We ran r²SCAN on TlNO2 (P3121) and found that its unit-cell volume (Z = 3) is 195.6 Å³ and its volume per atom is 16.30 Å³.
When Fe2Ni3Al3 (No. 38) is calculated with LDA (remark: doubtful), the unit-cell volume (Z = 2) is 176.8 Å³.
When Zr2IrAu (No. 123) is calculated with r²SCAN, the unit-cell volume is 74.48 Å³ and the number of formula units Z is 1.
When MnFeP2O8 (Pmc21) is calculated with PBE+U, the unit-cell volume (Z = 2) is 287.3 Å³ and the volume per atom is 11.97 Å³.
We ran PET-OMat-S (machine-learned potential) on Rb2SnBr6 (No. 87) and found that its unit-cell volume (Z = 2) is 675.8 Å³.
When FeIr (Pm-3m) is calculated with r²SCAN, the unit-cell volume is 26.74 Å³ and the number of atoms in the cell is 2.
When Cr3Al (No. 71) is calculated with r²SCAN, the unit-cell volume is 106.5 Å³ and the number of formula units Z is 2.
When Tm3Ag3Sb4 (No. 220) is calculated with r²SCAN, the unit-cell volume is 952.8 Å³, the number of formula units Z is 4 and the volume per atom is 23.82 Å³.
When Ta2SiGe3 (No. 38) is calculated with PBE, the unit-cell volume (12 atoms) is 192.6 Å³ and the volume per atom is 16.05 Å³.
When Rn (No. 194) is calculated with r²SCAN+rVV10, the unit-cell volume is 125.1 Å³ and the number of atoms in the cell is 2.
When Ti2Ta2SeS (No. 74) is calculated with LDA, the unit-cell volume is 401.8 Å³ and the number of formula units Z is 4.
We ran rev-vdW-DF2 on A15 Nb3Bi and found that its unit-cell volume (8 atoms) is 155.5 Å³ and its volume per atom is 19.43 Å³.
When Pb3ZnSe4 (R-3m) is calculated with PET-MAD-S 1.6 (machine-learned potential), the unit-cell volume (hexagonal axes) is 636.9 Å³ and the number of formula units Z is 3.
When Mg2Ir2Al (I4/mmm) is calculated with r²SCAN, the unit-cell volume (Z = 2) is 153.8 Å³.
When LiGaSi (No. 216) is calculated with PBEsol+D3, the unit-cell volume (Z = 4) is 198.4 Å³.
We ran Stillinger-Weber (force field) on Cd6S5Te (No. 146) and found that its unit-cell volume (hexagonal axes) is 943.5 Å³ and its number of atoms in the cell is 36.
When Cs2ErInBr6 (No. 87) is calculated with r²SCAN+rVV10, the unit-cell volume is 3739 Å³ and the number of atoms in the cell is 100.
We ran r²SCAN+rVV10 on Mg4HgO5 (No. 87) and found that its unit-cell volume is 208.2 Å³, its number of atoms in the cell is 20 and its volume per atom is 10.41 Å³.
We ran r²SCAN+U+rVV10 on KNiVS4 (No. 136) and found that its unit-cell volume is 682.6 Å³ and its number of atoms in the cell is 28.
We ran r²SCAN on NbV2C2 (No. 166) and found that its unit-cell volume (hexagonal axes, 15 atoms) is 167.0 Å³.
We ran r²SCAN+rVV10 on Zn4Be3H4Te5 (P1) and found that its unit-cell volume (Z = 1) is 319.5 Å³.
When MgZn3S4 (No. 38) is calculated with rev-vdW-DF2, the unit-cell volume (16 atoms) is 346.8 Å³ and the volume per atom is 21.68 Å³.
We ran PBE on In3GaS4 (No. 1) and found that its unit-cell volume is 214.1 Å³, its number of formula units Z is 1 and its volume per atom is 26.76 Å³.
When Ca2Sn2Se3Te3 (No. 8) is calculated with MACE-MPA-0 (machine-learned potential) (remark: doubtful: it relaxed to a cell whose proportions differ from the given one's by over 8%), the unit-cell volume is 634.3 Å³ and the number of atoms in the cell is 20.